Computed values

| Crystal | Method | Interface separation energy [J m-2] | Minimum atom–atom distance between film and substrate [Å] | Interface dipole Δ [eV] |
|---|---|---|---|---|
| P21/c LaTaO4(100) on R-3m RbNdO2(10-14) | r²SCAN+rVV10 | 1.16 | 2.27 | 0.82 |